First-principles data

YInSe₃ (R3m, No. 160), bands: hse06, direction: fastest, kelvin: 300, field: 100, length: 50, height: 0.3; ensemble Monte Carlo (on r2SCAN's valleys corrected by HSE06, with an input set by hand) (remark: with an input chosen by hand); maximum electron drift velocity 0.99 10⁷ cm/s; field E at which electron v_d reaches 90% of v_max 31 kV/cm; field E_peak of maximum electron drift velocity 42 kV/cm; (v_peak − v_d(2E_peak))/v_peak for electrons 31 %; drift velocity of electrons in an electric field of 100 kV/cm 0.61 10⁷ cm/s; average electron energy at 100 kV/cm 0.316 eV
PbSn₃O₈ (P2, No. 3), bands: hse06, direction: fastest, kelvin: 300, field: 300, length: 50; ensemble Monte Carlo (on r2SCAN's valleys corrected by HSE06); maximum electron drift velocity 2.86 10⁷ cm/s; field E at which electron v_d reaches 90% of v_max 170 kV/cm; electron ⟨v⟩ over the first 50 nm travelled at F = 300 kV/cm 3.28 10⁷ cm/s; μ_e along the field (Monte Carlo) 450 cm² V⁻¹ s⁻¹
4H-silicon carbide (P6₃mc, No. 186), bands: hse06, direction: fastest, kelvin: 300, field: 100, length: 50; ensemble Monte Carlo (on r2SCAN's valleys corrected by HSE06); maximum electron drift velocity 2.05 10⁷ cm/s; field E at which electron v_d reaches 90% of v_max 200 kV/cm; (v_peak − v_d(2E_peak))/v_peak for electrons 11 %; drift velocity of electrons in an electric field of 100 kV/cm 1.61 10⁷ cm/s; average electron energy at 100 kV/cm 0.097 eV; electron ⟨v⟩ over the first 50 nm travelled at F = 100 kV/cm 1.53 10⁷ cm/s
Sr₃Ga₂O₆ (I4/mmm, No. 139); ensemble Monte Carlo (on r2SCAN's valleys corrected by HSE06) (remark: still rising where the simulation ends); maximum electron drift velocity 1.91 10⁷ cm/s